Computed values

Ca$_3$Ni$_2$Sn$_3$ in Cmcm / r²SCAN / conventional cell volume 743.4 Å³ / number of atoms in the cell 32
MnZr$_3$N$_4$ in Pm$\bar{3}$m / r²SCAN / conventional cell volume 94.00 Å³ / number of atoms in the cell 8
rock salt RbI / r²SCANh / conventional cell volume 405.3 Å³ / number of formula units Z 4
RbNaCu2O4 in P21/m / r²SCAN+rVV10 / conventional cell volume 253.4 Å³ / number of formula units Z 2 / volume per atom 15.84 Å³
Ac$_2$ONI in I$\bar{4}$m2 / r²SCAN+rVV10 / conventional cell volume 263.5 Å³ / number of formula units Z 2
C22H24Se4 in P-1 / rVV10 (remark: doubtful: the cell isn't fully relaxed) / conventional cell volume (100 atoms) 1036 Å³ / volume per atom 10.36 Å³
Th2GeTe in R-3m / r²SCAN / conventional cell volume (hexagonal axes, Z = 3) 363.5 Å³
MoSi2-type Au$_2$Al / optB88-vdW / conventional cell volume 101.4 Å³ / number of atoms in the cell 6
Ir$_3$Rh$_3$Ti$_2$ in Pmmm / HSE06 / conventional cell volume (Z = 1) 111.3 Å³ / volume per atom 13.91 Å³
SiGe in Pmma / GFN1-xTB (tight binding) / conventional cell volume 92.40 Å³ / number of atoms in the cell 4
Cd$_4$GeSe$_6$ in Cc / r²SCAN+rVV10 / conventional cell volume (Z = 4) 1162 Å³
YF$_3$ in Immm / PBE+D3(BJ) / conventional cell volume (Z = 4) 237.6 Å³ / volume per atom 14.85 Å³
Ca$_3$GeO$_5$ in P$\bar{4}$3m / HSE12 / conventional cell volume (9 atoms) 128.7 Å³
Rh4InAs3 in Imm2 / r²SCAN / conventional cell volume 262.6 Å³ / number of formula units Z 2 / volume per atom 16.41 Å³
LaScInN3 in Imm2 / PET-OMAD-S (machine-learned potential) (remark: doubtful: it relaxed to a cell whose proportions differ from the given one's by over 8%) / conventional cell volume 178.2 Å³ / number of formula units Z 2
spinel CuRh2S4 in Fd-3m / vdW-DF-cx / conventional cell volume (56 atoms) 929.6 Å³ / volume per atom 16.60 Å³
Mn2HfTeO8 in Cmmm / MACE-MPA-0 (machine-learned potential) (remark: doubtful: it relaxed to a cell whose proportions differ from the given one's by over 8%) / conventional cell volume 288.9 Å³ / number of formula units Z 2 / volume per atom 12.04 Å³
Se in P3$_1$21 / r²SCAN+D4 (remark: doubtful: it relaxed to a cell whose proportions differ from the given one's by over 8%) / conventional cell volume 81.96 Å³ / number of atoms in the cell 3
Y2IrCd in Fm-3m / PBE / conventional cell volume (16 atoms) 362.7 Å³
ZrWSn$_2$Se$_6$S$_2$ in C2/m / HSE06 / conventional cell volume 619.0 Å³ / number of formula units Z 2 / volume per atom 25.79 Å³
NbWS$_4$ in Pm / r²SCAN+rVV10 / conventional cell volume 112.1 Å³ / number of formula units Z 1 / volume per atom 18.69 Å³
Zr$_2$Ni$_7$ in C2/m / MACE-MPA-0 (machine-learned potential) / conventional cell volume (18 atoms) 235.2 Å³ / volume per atom 13.07 Å³
Ca$_2$Hf$_7$O$_{16}$ in R$\bar{3}$ / r²SCAN / conventional cell volume (hexagonal axes) 904.5 Å³ / number of formula units Z 3
Ga3AlAs4 in R3m / PBEsol / conventional cell volume (hexagonal axes) 545.1 Å³ / number of formula units Z 3